Crystal; Symmetry; Method; Result
Cu2GaAlO4; P-3m1; DFT-PBEsol; "cell volume V 83.46 Å³; number of formula units Z 1"
CsLiNd2Se4 (cesium lithium neodymium selenide); Cmcm, orthorhombic; r²SCAN+rVV10; "unit cell volume 945.0 Å³; number of formula units Z 4; volume per atom 29.53 Å³"
KHgF6 (potassium mercury fluoride); P-1, triclinic; DFT-r2SCAN; "conventional cell volume (8 atoms) 131.8 Å³; volume per atom 16.48 Å³"
LaCoC; P42/mmc; DFT-r2SCAN; "unit cell volume 105.5 Å³; number of formula units Z 2; volume per atom 17.58 Å³"
ScRh2Pt2In3 intermetallic; Cm, monoclinic; DFT-PBEsol; "unit cell volume 266.3 Å³; number of formula units Z 2; volume per atom 16.64 Å³"
Br2FKSn; Imm2, orthorhombic; r²SCAN+rVV10; unit cell volume (10 atoms) 277.7 Å³
CuPt-ordered Al0.5Ga0.5As; -; DFT-PBE; "cell volume (hexagonal axes) 283.8 Å³; number of atoms in the cell 12"
magnesium thioaluminate; P-42m, tetragonal; DFT-HSE06; "cell volume V 153.2 Å³; number of formula units Z 1"
DyLaRu6B3C; P-6m2; DFT-PBE; volume of the unit cell (12 atoms) 159.4 Å³
Co2NiSi (cobalt nickel silicide); P4/mmm, tetragonal; DFT-r2SCAN; volume of the conventional unit cell (4 atoms) 42.76 Å³
lithium niobate; P2_1/c, monoclinic; PET-OMAD-S (machine-learned potential); "unit cell volume 479.3 Å³; number of atoms in the cell 40"
MgYAuGa; F-43m; r²SCAN+D3(BJ); "unit cell volume 319.3 Å³; number of atoms in the cell 16"